DFT results

Task: estimate the r²SCAN+rVV10 result for Rb2CuCl4 in Cmce.
Answer: single-axis rms displacement u_rms (Rb, 0 K) 0.056 Å, single-axis rms displacement u_rms (Cu, 0 K) 0.050 Å and single-axis rms displacement u_rms (Cl, 0 K) 0.064 Å

Task: estimate the r²SCAN+U+rVV10 result for molybdenum(III) chloride in P-31c.
Answer: single-axis rms displacement u_rms (Mo, 0 K) 0.041 Å and single-axis rms displacement u_rms (Cl, 0 K) 0.057 Å

Task: estimate the r2SCAN meta-GGA result for the copper aluminum selenide CuAl₅Se₈ in F-43m.
Answer: single-axis rms displacement u_rms (Cu, 0 K) 0.050 Å, single-axis rms displacement u_rms (Al, 0 K) 0.054 Å and single-axis rms displacement u_rms (Se, 0 K) 0.040 Å

Task: estimate the r²SCAN+U+rVV10 result for TlMo₂O₂Cl₇ in Pmmn.
Answer: single-axis rms displacement u_rms (Tl, 0 K) 0.052 Å, single-axis rms displacement u_rms (Mo, 0 K) 0.043 Å, single-axis rms displacement u_rms (O, 0 K) 0.075 Å and single-axis rms displacement u_rms (Cl, 0 K) 0.064 Å

Q: What does r2SCAN meta-GGA give for the lithium copper oxide Li₃CuO₃ in P4₂/mnm?
A: The single-axis rms displacement u_rms (Li, 0 K) is 0.084 Å, the single-axis rms displacement u_rms (Cu, 0 K) is 0.039 Å and the single-axis rms displacement u_rms (O, 0 K) is 0.056 Å.